{"compound": "hexagonal Sc₄B₂SbTe", "space_group": "P-6m2", "method": "SevenNet-0 (machine-learned potential)", "unit cell volume (Z = 1) [Å³]": 157.4}
{"compound": "BeCd2ZnS4", "space_group": "R3m", "method": "DFT (PBEsol)", "unit cell volume (hexagonal axes) [Å³]": 492.7, "number of atoms in the cell": 24}
{"compound": "MnC2O6", "space_group": "P21/c", "method": "r²SCAN+D3(BJ)", "unit cell volume [Å³]": 240.0, "number of formula units Z": 2, "volume per atom [Å³]": 13.33}
{"compound": "orthorhombic Ti-Mo compound Ti₃Mo₅", "space_group": "Cmmm", "method": "MACE-MPA-0 (machine-learned potential)", "unit cell volume [Å³]": 253.0, "number of formula units Z": 2}
{"compound": "hexagonal Ca-Ga-Sn compound CaGaSn", "space_group": "P6₃/mmc", "method": "r2SCAN meta-GGA", "unit cell volume [Å³]": 306.8, "number of formula units Z": 4, "volume per atom [Å³]": 25.57}
{"compound": "monoclinic LiSeAsTe", "space_group": "Cm", "method": "DFT (PBEsol)", "unit cell volume (Z = 2) [Å³]": 181.0}
{"compound": "orthorhombic Bi₂SbS₄", "space_group": "Imma", "method": "r2SCAN meta-GGA", "unit cell volume [Å³]": 744.4, "number of formula units Z": 4}
{"compound": "rhombohedral ordered Sn₀.₅Ge₀.₂₅Si₀.₂₅", "space_group": "R3m", "method": "DFT-LDA", "unit cell volume (hexagonal axes, 12 atoms) [Å³]": 323.7, "volume per atom [Å³]": 26.98}
{"compound": "monoclinic Cr-Cu compound Cr₃Cu₇", "space_group": "C2/m", "method": "DFT (PBEsol)", "remark": "not the ground state", "unit cell volume (20 atoms) [Å³]": 235.7}
{"compound": "monoclinic Dy₂Mo₃O₁₀(SeO₃)₂·H₂O", "space_group": "P2₁/m", "method": "r2SCAN meta-GGA", "unit cell volume (Z = 2) [Å³]": 679.1}
{"compound": "LaScP2", "space_group": "R-3m", "method": "DFT (PBEsol)", "unit cell volume (hexagonal axes) [Å³]": 266.1, "number of formula units Z": 3}
{"compound": "monoclinic PdHg₃Ag₈Ge₄Te₈S₈", "space_group": "C2", "method": "r²SCAN+rVV10", "unit cell volume (64 atoms) [Å³]": 1671}
{"compound": "tetragonal Al₂CuNiZn₂Ti₂", "space_group": "P-4m2", "method": "optB86b-vdW", "unit cell volume [Å³]": 110.8, "number of atoms in the cell": 8}
{"compound": "filled skutterudite Fe₄LaAs₁₂", "space_group": "Im-3", "method": "MACE-MPA-0 (machine-learned potential)", "unit cell volume (34 atoms) [Å³]": 578.2}
{"compound": "CdRhF6", "space_group": "R-3", "method": "r2SCAN meta-GGA", "unit cell volume (hexagonal axes) [Å³]": 328.6, "number of atoms in the cell": 24, "volume per atom [Å³]": 13.69}
{"compound": "tetragonal Zr₂CN", "space_group": "P4/mmm", "method": "PET-OMat-S (machine-learned potential)", "unit cell volume (Z = 1) [Å³]": 50.33}
{"compound": "beta-palladium monohydride", "method": "B3LYP", "unit cell volume [Å³]": 72.40, "number of atoms in the cell": 8}
{"compound": "orthorhombic Nb-Cu-Ni compound NbCuNi₆", "space_group": "Cmmm", "method": "PET-OMat-S (machine-learned potential)", "unit cell volume (Z = 2) [Å³]": 187.7}
{"compound": "rhombohedral titanium tantalum niobium carbide TiTa₂Nb₃C₃", "space_group": "R3", "method": "vdW-DF3-opt1", "unit cell volume (hexagonal axes) [Å³]": 368.0, "number of formula units Z": 3, "volume per atom [Å³]": 13.63}
{"compound": "trigonal strontium gallium tin hydride SrGaSnH", "space_group": "P3m1", "method": "DFT (PBEsol)", "unit cell volume (Z = 1) [Å³]": 84.97}
{"compound": "tetragonal Hf-Rh-Hg compound Hf₂RhHg₃", "space_group": "P4mm", "method": "OFR2", "unit cell volume (6 atoms) [Å³]": 116.9, "volume per atom [Å³]": 19.48}
{"compound": "trigonal CaKAsCl₆", "space_group": "P312", "method": "r²SCAN+rVV10", "unit cell volume [Å³]": 262.1, "number of atoms in the cell": 9}
{"compound": "beta-tellurium(IV) oxide", "space_group": "Pbca", "method": "r²SCAN+rVV10", "unit cell volume [Å³]": 365.5, "number of formula units Z": 8}
{"compound": "Heusler AlPd₂Ti", "method": "PET-OMAD-S (machine-learned potential)", "unit cell volume (16 atoms) [Å³]": 235.8}